Simulation summary

| Crystal | Space group | System | Functional | Remark | Result | measured |
|---|---|---|---|---|---|---|
| BaAgInBi2 | I-4m2 | - | r2SCAN+rVV10 | - | hull distance 65 meV/atom; cohesive energy (E$_{coh}$) 3.08 eV per atom; density of states at the Fermi level 0.09 per eV per atom; band-structure Sommerfeld coefficient γ$_{band}$ 1.05 mJ/(mol K²); mass density 8.25 g cm⁻³; formation energy with SOC -0.445 eV per atom | - |
| Ni9 Ti2 Zr1 | R-3m | - | r²SCAN | - | phonon contribution to the entropy (T = 50 K) 13 J/(mol K); phonon contribution to the entropy (T = 100 K) 79 J/(mol K); phonon contribution to the entropy (T = 200 K) 223 J/(mol K); phonon contribution to the entropy (T = 298 K) 328 J/(mol K); phonon contribution to the entropy (T = 600 K) 528 J/(mol K); phonon contribution to the entropy (T = 1000 K) 679 J/(mol K) | - |
| BaMgInGa2 | I-4m2 | - | r²SCAN | - | hull distance 0.0 meV/atom; cohesive energy (E$_{coh}$) 2.86 eV per atom; density of states at the Fermi level 0.33 per eV per atom; band-structure Sommerfeld coefficient γ$_{band}$ 3.90 mJ/(mol K²); mass density 5.44 g cm⁻³ | - |
| Mg8 Sn1 | I4/mmm | - | r²SCAN | - | hull distance 44 meV/atom; cohesive energy (E$_{coh}$) 1.93 eV per atom; density of states at the Fermi level 0.38 per eV per atom; band-structure Sommerfeld coefficient γ$_{band}$ 8.01 mJ/(mol K²); mass density 2.56 g cm⁻³; formation energy with SOC -0.043 eV per atom | - |
| amorphous Ga$_{13}$Te$_{32}$Se$_{55}$ (at.%) | - | - | r2SCAN+rVV10 | a learned potential made the glass | phonon entropy at 300 K 5.38 k_B per atom; zero-point vibrational energy 22.8 meV/atom | - |
| Cs1 S3 V1 | P-1 | - | PBEsol+DMFT | - | linear specific heat coefficient γ 21.085 mJ/(mol K²) | - |
| YCo2In | Pmma | (001) surface, 7.1 Å film | PBEsol+DMFT | - | linear specific heat coefficient γ 37.484 mJ/(mol K²) | - |
| As1 Cd1 Ge1 P1 | I2$_1$2$_1$2$_1$ | - | r²SCAN | - | phonon contribution to the entropy (T = 50 K) 18.8 J/(mol K); phonon contribution to the entropy (T = 100 K) 48.8 J/(mol K); phonon contribution to the entropy (T = 200 K) 98.4 J/(mol K); phonon contribution to the entropy (T = 298 K) 133.6 J/(mol K); phonon contribution to the entropy (T = 600 K) 200.0 J/(mol K); phonon contribution to the entropy (T = 1000 K) 250.4 J/(mol K) | - |
| defect chalcopyrite HgAl2Se4 | I-4 | - | r²SCAN | - | phonon contribution to the entropy (T = 50 K) 42.7 J/(mol K); phonon contribution to the entropy (T = 100 K) 101.5 J/(mol K); phonon contribution to the entropy (T = 200 K) 190.4 J/(mol K); phonon contribution to the entropy (T = 298 K) 252.0 J/(mol K); phonon contribution to the entropy (T = 600 K) 368.2 J/(mol K); phonon contribution to the entropy (T = 1000 K) 456.4 J/(mol K) | - |
| Ir2 Ni1 Pt1 Si4 | Amm2 | - | PBEsol+DMFT | - | linear specific heat coefficient γ 5.904 mJ/(mol K²) | - |
| Y2BiSe | R-3m | - | r2SCAN+rVV10 | - | hull distance 25 meV/atom; cohesive energy (E$_{coh}$) 5.05 eV per atom; density of states at the Fermi level 0.42 per eV per atom; band-structure Sommerfeld coefficient γ$_{band}$ 3.92 mJ/(mol K²); mass density 7.09 g cm⁻³; formation energy with SOC -1.554 eV per atom | - |
| Ba1 Nd2 Ni1 O5 | Immm | - | r2SCAN+U | - | constant-volume heat capacity at 50 K 45.0 J/(mol K); constant-volume heat capacity at 100 K 99.9 J/(mol K); constant-volume heat capacity at 200 K 163.8 J/(mol K); constant-volume heat capacity at 298 K 190.8 J/(mol K); constant-volume heat capacity at 600 K 215.1 J/(mol K); constant-volume heat capacity at 1000 K 220.5 J/(mol K) | - |
| B1 Ga2 Ir2 Sr1 | P4/mmm | - | r²SCAN | - | hull distance 81 meV/atom; cohesive energy (E$_{coh}$) 5.23 eV per atom; density of states at the Fermi level 0.48 per eV per atom; band-structure Sommerfeld coefficient γ$_{band}$ 6.72 mJ/(mol K²); mass density 10.21 g cm⁻³; formation energy with SOC -0.560 eV per atom | - |
| amorphous Ga$_{13}$Te$_{69}$Se$_{18}$ (at.%) | - | - | r2SCAN+rVV10 | a learned potential made the glass | phonon entropy at 300 K 5.75 k_B per atom; zero-point vibrational energy 19.7 meV/atom | - |
| beta-tellurium trioxide (TeO3) | - | - | GGA-PBEsol | - | wavenumber of the lowest-lying optical phonon at the Brillouin zone centre (negative if imaginary) 197.5 1/cm; linear CTE α$_{avg}$ (300 K) 8.821 ppm/K; CTE perpendicular to c at 300 K 10.40 ppm/K; linear thermal expansion coefficient parallel to the c axis at 300 K 5.658 ppm/K; Grüneisen coefficient at a temperature of 300 K 0.930; isobaric heat capacity at 300 K 73.60 J/(mol K) | - |
| Al5 Ni2 Zr1 | I4/mmm | - | r2SCAN+DMFT at 600 K with a fixed double counting | - | magnetic-ion PDOS normalized to the total DOS at the poorer DMFT gap edge (0 when the gap is absent or determined by a wide band) 0.00 %; electronic heat capacity coefficient by DMFT 5.44 mJ/(mol K²) | - |
| Cu1 In1 | P6/mmm | - | r²SCAN | - | hull distance 0.0 meV/atom; cohesive energy (E$_{coh}$) 3.21 eV per atom; density of states at the Fermi level 0.32 per eV per atom; band-structure Sommerfeld coefficient γ$_{band}$ 1.54 mJ/(mol K²); mass density 8.07 g cm⁻³ | - |
| rock salt niobium monocarbide (NbC) | - | - | r2SCAN, harmonic | - | upper bound over lower bound of the lowest forbidden phonon frequency range (DFT-r2SCAN, 1 if there is none) 2.17; E$_{ZPE}$ (r2SCAN) 69.8 meV/atom; vib. entropy (298 K, r2SCAN) 36.4 J/(mol K) | standard entropy = 35.4 J/(mol K) (298 K) |
| Co2 In9 Sr1 | P6/mmm | - | r²SCAN | - | hull distance 20 meV/atom; cohesive energy (E$_{coh}$) 2.89 eV per atom; density of states at the Fermi level 0.21 per eV per atom; band-structure Sommerfeld coefficient γ$_{band}$ 6.0 mJ/(mol K²); mass density 7.41 g cm⁻³ | - |
| Ti6 W1 Zn5 | Cmmm | - | r²SCAN | - | hull distance 20 meV/atom; cohesive energy (E$_{coh}$) 3.83 eV per atom; density of states at the Fermi level 0.72 per eV per atom; band-structure Sommerfeld coefficient γ$_{band}$ 20.4 mJ/(mol K²); mass density 7.16 g cm⁻³; formation energy with SOC -0.205 eV per atom | - |
| Mg14 Sb1 Y1 | Amm2 | - | r²SCAN | - | hull distance 102 meV/atom; cohesive energy (E$_{coh}$) 1.99 eV per atom; density of states at the Fermi level 0.39 per eV per atom; band-structure Sommerfeld coefficient γ$_{band}$ 14.7 mJ/(mol K²); mass density 2.46 g cm⁻³; formation energy with SOC -0.073 eV per atom | - |
| Au1 Ca1 Sb1 Sr1 | F-43m | - | r2SCAN+rVV10 | - | phonon contribution to the entropy (T = 50 K) 44.8 J/(mol K); phonon contribution to the entropy (T = 100 K) 94.4 J/(mol K); phonon contribution to the entropy (T = 200 K) 156.8 J/(mol K); phonon contribution to the entropy (T = 298 K) 195.2 J/(mol K); phonon contribution to the entropy (T = 600 K) 264.4 J/(mol K); phonon contribution to the entropy (T = 1000 K) 315.2 J/(mol K) | - |
| amorphous Ga26Ge25Se49 | - | - | r2SCAN+rVV10 | a learned potential made the glass | phonon entropy at 300 K 4.59 k_B per atom; zero-point vibrational energy 27.9 meV/atom | - |
| Au1 Ba8 Pd5 | I-4 | - | r²SCAN | - | hull distance 17 meV/atom; cohesive energy (E$_{coh}$) 3.42 eV per atom; density of states at the Fermi level 0.66 per eV per atom; band-structure Sommerfeld coefficient γ$_{band}$ 21.8 mJ/(mol K²); mass density 6.33 g cm⁻³; formation energy with SOC -0.538 eV per atom | - |